BaSn4Te5 (I4/mmm), temperature: 300 | self-consistent phonons (a learned potential corrected by PBEsol, on DFT's structure as the potential relaxed it when warm) | SCPH phonon free energy at room temperature using a machine-learned potential corrected to PBEsol: -88.9 meV per atom | SCPH phonon entropy at room temperature using a machine-learned potential corrected to PBEsol: 533 J/(mol K) | dynamical stabilization temperature (SCPH, PBEsol-corrected potential): 210 K
ScNiAs (F-43m), temperature: 300 | self-consistent phonons (a learned potential corrected by PBEsol, on DFT's structure as the potential relaxed it when warm) | SCPH phonon free energy at room temperature using a machine-learned potential corrected to PBEsol: -2.2 meV per atom | SCPH phonon entropy at room temperature using a machine-learned potential corrected to PBEsol: 83.4 J/(mol K) | dynamical stabilization temperature (SCPH, PBEsol-corrected potential): 0.0 K
Ba2FN (Pmmn, No. 59), temperature: 300 | self-consistent phonons (a learned potential corrected by PBEsol, on DFT's structure as the potential relaxed it when warm) | SCPH phonon free energy at room temperature using a machine-learned potential corrected to PBEsol: -39.1 meV per atom | SCPH phonon entropy at room temperature using a machine-learned potential corrected to PBEsol: 153.6 J/(mol K)
Mg2SeS (R-3m), temperature: 300 | self-consistent phonons (a learned potential corrected by PBEsol, on DFT's structure as the potential relaxed it when warm) | SCPH phonon free energy at room temperature using a machine-learned potential corrected to PBEsol: -7.5 meV per atom | SCPH phonon entropy at room temperature using a machine-learned potential corrected to PBEsol: 116.4 J/(mol K) | dynamical stabilization temperature (SCPH, PBEsol-corrected potential): 0.0 K
BeCsO4V (P-3m1, No. 164), temperature: 300 | self-consistent phonons (a learned potential corrected by PBEsol, on DFT's structure as the potential relaxed it when warm) | SCPH phonon free energy at room temperature using a machine-learned potential corrected to PBEsol: 38.6 meV per atom | SCPH phonon entropy at room temperature using a machine-learned potential corrected to PBEsol: 154.0 J/(mol K)